formula	space group	functional	remark	result	lab value
Y₃TaN₄	Cmmm	DFT-r2SCAN	metallic, and in good metals electrons carry most of the heat	κe at 300 K (Wiedemann–Franz, PBEsol) 33 W/mK; B/G ratio 1.38; longitudinal wave speed cL 7.21 km s⁻¹; shear wave velocity 4.38 km s⁻¹; average acoustic velocity 4.83 km s⁻¹; T_Debye 609 K; minimum lattice thermal conductivity 1.6 W/mK	-
AlB2-type magnesium diboride	P6/mmm	DFT-r2SCAN	metallic, and in good metals electrons carry most of the heat	electronic part of the thermal conductivity at 300 K derived from the electrical resistivity via the W–F law 110 W/mK; B/G ratio 1.20; longitudinal wave speed cL 11.0 km s⁻¹; shear wave velocity 6.92 km s⁻¹; average acoustic velocity 7.62 km s⁻¹; T_Debye 1069 K; minimum lattice thermal conductivity 3.1 W/mK	Debye temperature 1050 K (calorimetric, specific heat)